Computed values

CuAlTiSe4 [I-4]
functional: r2SCAN
volume of the unit cell (14 atoms): 340.0 Å³
volume per atom: 24.28 Å³